When holes in Ag2SiSe3 [Cmc2_1] is calculated with r2SCAN + SOC (remark: The undoped crystal's own electrons and holes change the coefficient by 10 μV/K or more up to 10¹⁸ per cm³ at 900 K, and the second set's often at heavier doping and lower temperature too. Those values hang on the gap, and on giving electrons and holes the same relaxation time. r2SCAN usually makes a gap too narrow. HSE06 gives these bands a gap of 1.47 eV), the highest power factor normalised by the relaxation time at 600 K with a Seebeck coefficient of magnitude no less than 100 microvolts per K is 15 ×10¹⁰ W/(m K² s).

When holes in BaCuAs [P63/mmc] is calculated with HSE06 + SOC, the highest power factor normalised by the relaxation time at 300 K with a Seebeck coefficient of magnitude no less than 100 microvolts per K is 2.7 ×10¹⁰ W/(m K² s).

When holes in AlGa4Sb5 [R3m] is calculated with HSE06 + SOC, the (S²σ/τ)_max at T = 300 K is 4.4 ×10¹⁰ W/(m K² s) and the (S²σ/τ)_max at T = 600 K is 11 ×10¹⁰ W/(m K² s).

We ran r2SCAN + SOC on conduction-band electrons in dysprosium oxysulfate [C2/c] and found that its (S²σ/τ)_max at T = 300 K is 5.4 ×10¹⁰ W/(m K² s), its (S²σ/τ)_max at T = 600 K is 14 ×10¹⁰ W/(m K² s) and its (S²σ/τ)_max at T = 900 K is 19 ×10¹⁰ W/(m K² s).

When conduction-band electrons in ScAgSrS3 [P2_1/m] is calculated with HSE06 + SOC, the (S²σ/τ)_max at T = 300 K is 4.3 ×10¹⁰ W/(m K² s), the (S²σ/τ)_max at T = 600 K is 11 ×10¹⁰ W/(m K² s) and the (S²σ/τ)_max at T = 900 K is 18 ×10¹⁰ W/(m K² s).

We ran HSE06 + SOC on electrons in Cu2MgSiTeSe3 [Cm] and found that its highest power factor normalised by the relaxation time at 300 K with a Seebeck coefficient of magnitude no less than 100 microvolts per K is 1.6 ×10¹⁰ W/(m K² s), its highest power factor normalised by the relaxation time at 600 K with a Seebeck coefficient of magnitude no less than 100 microvolts per K is 7.6 ×10¹⁰ W/(m K² s) and its highest power factor normalised by the relaxation time at 900 K with a Seebeck coefficient of magnitude no less than 100 microvolts per K is 25 ×10¹⁰ W/(m K² s).

When conduction-band electrons in BaAs2P [C2/m] is calculated with HSE06 + SOC, the highest power factor normalised by the relaxation time at 300 K with a Seebeck coefficient of magnitude no less than 100 microvolts per K is 4.6 ×10¹⁰ W/(m K² s), the highest power factor normalised by the relaxation time at 600 K with a Seebeck coefficient of magnitude no less than 100 microvolts per K is 12 ×10¹⁰ W/(m K² s) and the highest power factor normalised by the relaxation time at 900 K with a Seebeck coefficient of magnitude no less than 100 microvolts per K is 33 ×10¹⁰ W/(m K² s).

When electrons in ZnC8O4F4·4H2O [P-1] is calculated with r2SCAN + SOC (remark: The electrons are so heavy that they may hop rather than move in bands, which the calculation assumes), the (S²σ/τ)_max at T = 300 K is 4.3 ×10¹⁰ W/(m K² s), the (S²σ/τ)_max at T = 600 K is 3.2 ×10¹⁰ W/(m K² s) and the (S²σ/τ)_max at T = 900 K is 2.3 ×10¹⁰ W/(m K² s).